Calculated properties

Within r²SCAN+rVV10, Na3Tl2I5 (R-3m) is found to have a mean Bader basin volume V_Bader of Na of 10.3 Å3, a mean Bader basin volume V_Bader of Tl of 33.3 Å3 and a mean Bader basin volume V_Bader of I of 53.2 Å3. Y2AuGe (Amm2) was studied in r²SCAN, where its mean Bader basin volume V_Bader of Y equals 16.4 Å3, its mean Bader basin volume V_Bader of Au equals 32.3 Å3 and its mean Bader basin volume V_Bader of Ge equals 30.0 Å3. Within r²SCAN, Na3LaTi2Nb2O12 (C2) is found to have a mean Bader basin volume V_Bader of Na of 8.4 Å3, a mean Bader basin volume V_Bader of La of 17.0 Å3, a mean Bader basin volume V_Bader of Ti of 6.9 Å3, a mean Bader basin volume V_Bader of Nb of 8.9 Å3 and a mean Bader basin volume V_Bader of O of 13.6 Å3. Ag3AuIn2 (Cmmm) was studied in r²SCAN, where its mean Bader basin volume V_Bader of Ag equals 18.3 Å3, its mean Bader basin volume V_Bader of Au equals 21.6 Å3 and its mean Bader basin volume V_Bader of In equals 18.8 Å3. NaLuRuH6 (F-43m) was studied in r²SCAN, where its mean Bader basin volume V_Bader of Na equals 7.7 Å3, its mean Bader basin volume V_Bader of Lu equals 14.0 Å3, its mean Bader basin volume V_Bader of Ru equals 16.4 Å3 and its mean Bader basin volume V_Bader of H equals 7.2 Å3. Within r²SCAN, Sc2Mg3Zn3 (Pm) is found to have a mean Bader basin volume V_Bader of Sc of 13.6 Å3, a mean Bader basin volume V_Bader of Mg of 8.8 Å3 and a mean Bader basin volume V_Bader of Zn of 32.5 Å3. ZnWF6 (R-3) was studied in r²SCAN+U, where its mean Bader basin volume V_Bader of Zn equals 8.4 Å3, its mean Bader basin volume V_Bader of W equals 11.2 Å3 and its mean Bader basin volume V_Bader of F equals 14.3 Å3. Within r²SCAN+rVV10, Y2AuSb4 (P-4m2) is found to have a mean Bader basin volume V_Bader of Y of 16.4 Å3, a mean Bader basin volume V_Bader of Au of 25.8 Å3 and a mean Bader basin volume V_Bader of Sb of 31.2 Å3. CaRhIn2 (Cmcm) was studied in r²SCAN, where its mean Bader basin volume V_Bader of Ca equals 14.4 Å3, its mean Bader basin volume V_Bader of Rh equals 24.6 Å3 and its mean Bader basin volume V_Bader of In equals 24.9 Å3. Within r²SCAN, Sc2HfNb3N6 (C2/m) is found to have a mean Bader basin volume V_Bader of Sc of 8.4 Å3, a mean Bader basin volume V_Bader of Hf of 10.3 Å3, a mean Bader basin volume V_Bader of Nb of 11.5 Å3 and a mean Bader basin volume V_Bader of N of 11.7 Å3. Within r²SCAN+U, Cu2FeF9 (P-3m1) is found to have a mean Bader basin volume V_Bader of Cu of 6.9 Å3, a mean Bader basin volume V_Bader of Fe of 6.9 Å3 and a mean Bader basin volume V_Bader of F of 14.3 Å3. Within r²SCAN, V5GaSi2 (I4/mcm) is found to have a mean Bader basin volume V_Bader of V of 11.0 Å3, a mean Bader basin volume V_Bader of Si of 17.8 Å3 and a mean Bader basin volume V_Bader of Ga of 15.9 Å3. Ti2NbZn (P4/mmm) was studied in r²SCAN, where its mean Bader basin volume V_Bader of Ti equals 12.8 Å3, its mean Bader basin volume V_Bader of Nb equals 21.9 Å3 and its mean Bader basin volume V_Bader of Zn equals 19.6 Å3. Within r²SCAN+U+rVV10, RbAgCoBr5 (C2/c) is found to have a mean Bader basin volume V_Bader of Rb of 28.5 Å3, a mean Bader basin volume V_Bader of Ag of 18.3 Å3, a mean Bader basin volume V_Bader of Co of 14.0 Å3 and a mean Bader basin volume V_Bader of Br of 37.7 Å3. InPO3 (P-421c) was studied in r²SCAN+rVV10, where its mean Bader basin volume V_Bader of In equals 27.8 Å3, its mean Bader basin volume V_Bader of P equals 2.9 Å3 and its mean Bader basin volume V_Bader of O equals 15.8 Å3. Na6WN4 (P63mc) was studied in r²SCAN, where its mean Bader basin volume V_Bader of Na equals 9.4 Å3, its mean Bader basin volume V_Bader of W equals 12.2 Å3 and its mean Bader basin volume V_Bader of N equals 23.2 Å3.